copper plutonium sulfide (Cu2PuS3) [P21/m, #11] by HSE06 -> calculated least direct gap 0.39 eV
yttrium tin selenide (Y2SnSe4) [Cmcm, #63] by HSE06 -> calculated least direct gap 2.05 eV, calculated band gap with spin-orbit coupling 1.51 eV, calculated least direct gap with spin-orbit coupling 2.02 eV